Simulation summary

r²SCANh run on stannite GaZn₂CuSe₄ (No. 121) finished: conventional cell volume (Z = 2) = 355.7 Å³
DFT (r2SCAN) run on CdPbCs₂Br₆ (No. 123) finished: conventional cell volume = 380.6 Å³, number of atoms in the cell = 10
DFT (r2SCAN) run on Al₆Co₈Y₉Lu (No. 6) finished: conventional cell volume = 469.0 Å³, number of atoms in the cell = 24, volume per atom = 19.54 Å³
DFT (r2SCAN) run on Au₈Ni (No. 139) finished: conventional cell volume = 302.1 Å³, number of formula units Z = 2, volume per atom = 16.78 Å³